CsTeO2F [P21/c] by r2SCAN+rVV10 => cell volume V (Z = 12) 1288 Å³
TlTiF4 [P4/mmm] by r²SCAN => unit cell volume 100.9 Å³, number of formula units Z 1, volume per atom 16.82 Å³
NaCd2AlS4 [I-42m] by r2SCAN+rVV10+SOC => volume of the conventional unit cell (Z = 2) 378.2 Å³
FeSnAl [I4mm] by PET-OMat-S (machine-learned potential) => cell volume V (6 atoms) 96.14 Å³, volume per atom 16.02 Å³
SnPtS2Se2 [P2/m] by r2SCAN+rVV10 => unit cell volume (Z = 1) 136.2 Å³
face-centered cubic Rh by GFN1-xTB (tight binding) => cell volume 56.95 Å³, number of atoms in the cell 4
SrMg2Bi2 [P-3m1] by r2SCAN+rVV10 => unit cell volume (Z = 1) 158.2 Å³
Rb2TlAsO4 [Imm2] by PBEsol => volume of the unit cell (Z = 2) 321.1 Å³, volume per atom 20.07 Å³
TaMo2N3 [P-3m1] by PBEsol => volume of the conventional unit cell (Z = 1) 60.81 Å³, volume per atom 10.14 Å³
NbPt2 [Fd-3m] by PBEsol => conventional cell volume 389.9 Å³, number of formula units Z 8
Ta2Mo2O11 [R-3m] by PET-OMat-S+D3(BJ) (machine-learned potential) => unit cell volume (hexagonal axes) 707.5 Å³, number of atoms in the cell 45, volume per atom 15.72 Å³
WNbS2Se2 [P3m1] by r2SCAN+D3(BJ) => unit-cell volume (6 atoms) 119.5 Å³, volume per atom 19.91 Å³
Sn2C [P-3m1] by r²SCAN => volume of the unit cell 62.73 Å³, number of formula units Z 1
Si3Ge [Fm-3m] by PET-OMat-S (machine-learned potential) => cell volume 255.1 Å³, number of formula units Z 4
La3Ni3Cu [Cmcm] by r²SCAN => volume of the unit cell (Z = 4) 572.0 Å³
Nb3Re3AlSi2 [P-62m] by PBE => volume of the conventional unit cell 137.5 Å³, number of atoms in the cell 9